Simulation summary

With r2SCAN meta-GGA, we obtain for MgAg₈Au₂ (C2/m) a spectral position of the reflectivity minimum of 400 nm and a dip reflectivity R_dip of 35 %. Calculations on TaRhPtCu (I4̄m2) with r2SCAN meta-GGA yield a minimum Rh–Cu interatomic distance of 2.71 Å, a minimum Ta–Pt interatomic distance of 2.71 Å and a minimum Ta–Rh interatomic distance of 2.71 Å. With r2SCAN meta-GGA, we obtain for Sn2TeSe (R-3m) an atomic volume of 29.7 Å^3/atom. With GGA-PBEsol, we obtain for Ca₈Cu₃Ag (P422) a ΔEf of -0.07 eV/atom. With r2SCAN meta-GGA, we obtain for the (111) Pt₇Cu surface (Fm3̄m) (top layer 4 Pt, then Pt₃Cu) a vacuum work function of 5.70 eV. With r²SCAN+rVV10 with HSE06 band edges, we obtain for cubic InP(110) covered by hexagonal WSe₂(0001) a VBO (WSe₂ − InP) of 0.286 eV and a CBO (WSe₂ − InP) of 0.319 eV. With HSE06 hybrid DFT, we obtain for the (100) K₂VO₂F₃ surface (Pnma) (top layer 2 O, then K, F, V and KF, from the bulk band edges) a surface ionization potential of 7.64 eV. With GGA-PBEsol, we obtain for ordered In₀.₂₅Al₀.₇₅P₀.₅As₀.₅ (Cm) an atomic volume of 22.8 Å^3/atom.